Calculated properties

DFT-r2SCAN gives Li4ScOsO6 (space group No. 5) a gap slope with pressure of -15.2 meV/GPa, a calculated gap slope with log volume of 1.52 eV, a calculated least direct gap slope with log volume of 1.46 eV, a log moment slope with log volume of 0.05 and a hydrostatic bulk modulus of 99.8 GPa.
DFT-r2SCAN predicts that Ir2Si(10-1) (space group No. 10) has a surface energy of 1.97 J/m².
DFT-r2SCAN predicts that Ca3Pt3Ge (space group No. 12) has an elastic constant (C11) of 110 GPa, an elastic constant (C12) of 59.8 GPa, an elastic constant (C13) of 64.0 GPa, an elastic constant (C22) of 93.9 GPa, an elastic constant (C23) of 57.8 GPa and an elastic constant (C33) of 97.9 GPa.
r2SCAN+DMFT at 600 K predicts that AlNb4O10 (space group P42/mnm) (double counting: following, bands: r2scan, kelvin: 600) has a magnetic ions' share of the states at the poorer edge of the gap by DMFT, taken as 0 if there is no gap or a wide band sets it of 0.00 %.
r2SCAN+rVV10 with independent particles and HSE06's gap, where absorption reaches 1 per μm gives BaHfTe3 (space group No. 62) (gap: HSE06, wavelength: 248, thickness: 500) a photon energy at which absorption reaches 1 per μm of 0.35 eV.
HSE12s predicts that Ga5PBi3Sb (space group No. 160) has a calculated band gap of 0.00 eV.
r2SCAN+rVV10 with HSE06 band edges predicts that AgAlTe2(110)/ZnSnSb2(110) (remark: not checked against measurements) has a valence offset (film less substrate) of -0.90 eV and a conduction offset (film less substrate) of 0.70 eV.
DFT-r2SCAN gives Zn3(AsO4)2·4H2O (space group P-1) (at 300 K) a lattice thermal conductivity (a) of 2.8 W/(m K), a lattice thermal conductivity (b) of 3.9 W/(m K) and a lattice thermal conductivity (c) of 3.0 W/(m K).
DFT-r2SCAN predicts that Zr5CuSb3 (space group No. 193) has an electrons per atom (filled shells, Sb 5p) of 3.6 and a band centre from the Fermi level (filled shells, Sb 5p) of -3.72 eV.
DFT-r2SCAN predicts that YZrIr (space group No. 62) has a states at Fermi level with spin-orbit coupling of 0.83 per eV per atom and a cohesive energy with spin-orbit coupling of 6.18 eV/atom.
r2SCAN+rVV10 predicts that C7H6ClNS (space group No. 2) has a nearest neighbours (H–N) of 1.01 Å, a nearest neighbours (C–H) of 1.08 Å, a nearest neighbours (C–N) of 1.32 Å, a nearest neighbours (C–C) of 1.38 Å, a nearest neighbours (C–S) of 1.68 Å and a nearest neighbours (C–Cl) of 1.74 Å.
DFT-HSE06 predicts that NaYSe2 (space group No. 166) has a calculated band gap of 2.68 eV.
r2SCAN shifted to the HSE06 gap + spin-orbit coupling predicts that BiMg2O2(PO4) (space group No. 62) has an onset of direct absorption at 1 per μm of 4.64 eV, a calculated onset above band gap of 0.01 eV, an onset of direct absorption at 10 per μm of 5.61 eV, a direct absorption at 589 nm of 0.00 per μm and an efficiency of an ideal solar cell 0.5 μm thick by direct absorption of 0.0 %.
DFT-r2SCAN predicts that La2Rh4CuGa3 (space group No. 115) has a states at the Fermi level of 0.46 per eV per atom.
DFT-r2SCAN gives Mg3RuO6 (space group R-3) (remark: without LO-TO splitting) a highest zone-center phonon frequency of 763 cm⁻¹.
DFT-r2SCAN gives Sc6IrP2 (space group P-62m) a states at the Fermi level of 0.51 per eV per atom.
DFT-r2SCAN gives Y5AsP4 (space group No. 71) a colour CIELAB (L*) of 66, a colour CIELAB (a*) of 2, a colour CIELAB (b*) of 1 and a colour CIELAB (C*) of 2.
r2SCAN + spin-orbit coupling predicts that conduction electrons in rucklidgeite (PbBi2Te4) (space group No. 166) (remark: The undoped crystal's own electrons and holes change the coefficient by 10 μV/K or more up to 10¹⁸ per cm³ at 300 K, up to 10¹⁹ at 600 K and up to 10²⁰ at 900 K, and the second set's often at heavier doping and lower temperature too. Those values, of which some even have their sign reversed, hang on the gap, and on giving electrons and holes the same relaxation time. r2SCAN usually makes a gap too narrow. HSE06 gives these bands a gap of 0.11 eV) has a Seebeck coefficient at 900 K (doping 1e+18 per cm³) of 41 μV/K and a Seebeck coefficient at 900 K (doping 1e+20 per cm³) of -112 μV/K.
r2SCAN+rVV10 predicts that Fe2ScSbS5 (space group P21) has a net magnetic moment of 0.00 μB per atom.
r2SCAN+rVV10 predicts that C6H10Cl2Cu2N2O2 (space group No. 15) has a mean Bader charge (N) of -1.10 e, a mean Bader charge (H) of 0.12 e, a mean Bader charge (Cu) of 0.75 e, a mean Bader charge (C) of 0.55 e, a mean Bader charge (O) of -1.18 e and a mean Bader charge (Cl) of -0.69 e.
MS2 predicts that Al2PAs (space group P21/m) has a calculated smallest direct gap of 0.840 eV.
DFT-r2SCAN predicts that ZrNbSi (space group No. 139) has a volume of 18.1 Å³ per atom.
DFT-r2SCAN gives TiAu3 (space group No. 59) a log moment slope with log volume of 3.04 and a hydrostatic bulk modulus of 159 GPa.
r2SCAN + spin-orbit coupling gives LaIr4B4 (space group P42/n) (remark: The undoped crystal's own electrons and holes change the coefficient by 10 μV/K or more up to 10²¹ per cm³ at 300 K, up to 10²¹ at 600 K and up to 10²¹ at 900 K, and the second set's often at heavier doping and lower temperature too. Those values, of which some even have their sign reversed, hang on the overlap, and on giving electrons and holes the same relaxation time. r2SCAN can close a real gap. HSE06 gives these bands no gap) a undoped conductivity over relaxation time (a, 300 K) of 38 ×10¹⁸ per Ω m s, a undoped conductivity over relaxation time (a, 600 K) of 39 ×10¹⁸ per Ω m s, a undoped conductivity over relaxation time (a, 900 K) of 41 ×10¹⁸ per Ω m s, a undoped conductivity over relaxation time (c, 300 K) of 200 ×10¹⁸ per Ω m s, a undoped conductivity over relaxation time (c, 600 K) of 200 ×10¹⁸ per Ω m s and a undoped conductivity over relaxation time (c, 900 K) of 190 ×10¹⁸ per Ω m s.
DFT-r2SCAN predicts that Sc6RhAs2 (space group No. 189) has a Curie temperature of 351 K, a mean field temperature of 467 K, a Curie Weiss temperature of 467 K and a magnon bandwidth of 294 meV.
r2SCAN+rVV10 predicts that Cu(111) on top of PbF2(111) (remark: this method failed a lab check: work of separation) has a work of separation of 0.632 J/m².
DFT-r2SCAN gives V4CrRu (space group No. 65) a volume of 12.8 Å³ per atom.
r2SCAN+U predicts that kieserite-type CoSeO4·H2O has a quadrupole coupling size (H) of 0.219 MHz, a highest NQR line (H) of 0.169 MHz, a field gradient Vzz (Se) of -2.51 ×10²¹ V/m² and a field gradient's asymmetry (Se) of 0.88.
r2SCAN + spin-orbit coupling predicts that hole carriers in NaBeAs (space group No. 194) has a highest power factor over relaxation time (300 K) of 9.6 ×10¹⁰ W/(m K² s), a highest power factor over relaxation time (600 K) of 32 ×10¹⁰ W/(m K² s) and a highest power factor over relaxation time (900 K) of 62 ×10¹⁰ W/(m K² s).
r2SCAN+rVV10 with HSE06 band edges predicts that YNiBi(110)/MgO(100), lattice match 2 has a valence offset (film less substrate) of 3.95 eV and a conduction offset (film less substrate) of -2.53 eV.
r2SCAN+rVV10 predicts that WMo3Te2Se6 (space group No. 156) has a hole mass (in the ab plane) of 0.64 m_e.
DFT-r2SCAN predicts that Mg2Ru2Sn (space group No. 127) has a mean Bader charge (Mg) of 1.57 e, a mean Bader charge (Ru) of -1.50 e and a mean Bader charge (Sn) of -0.13 e.